| Compound | Space group | measured | Method | Harmonic heat capacity at 298 K by r2SCAN [J/(mol K)] |
|---|---|---|---|---|
| PbCl2 | Fm-3m | PbCl2 (C23, Pnma): heat capacity 77.1 J/(mol K) (298.15 K) | r²SCAN+rVV10, harmonic, at constant volume | 72.6 |
| TaLaON2 | Pmc2_1, no. 26 | - | r²SCAN, harmonic, at constant volume | 98.5 |
| CaLi2F4 | I4/mmm, no. 139 | - | r²SCAN, harmonic, at constant volume | 144.2 |
| Pt3Ce3Sb4 | I-43d, no. 220 | - | r²SCAN, harmonic, at constant volume | 243 |